With r2SCAN, we obtain for trigonal Y6MnSn2S14 in P3 (300 K) an a-axis κph within one 100 nm crystallite of 0.92 W m⁻¹ K⁻¹, a κL along b in a single 100 nm grain of 0.92 W m⁻¹ K⁻¹ and a single-grain lattice thermal conductivity κl (c axis, 100 nm grain) of 1.0 W m⁻¹ K⁻¹. Calculations on orthorhombic Ca2BiO2(AsO4) in Cmc2_1 (300 K) with r2SCAN yield an a-axis κph within one 100 nm crystallite of 1.4 W m⁻¹ K⁻¹, a κL along b in a single 100 nm grain of 0.91 W m⁻¹ K⁻¹ and a single-grain lattice thermal conductivity κl (c axis, 100 nm grain) of 2.0 W m⁻¹ K⁻¹.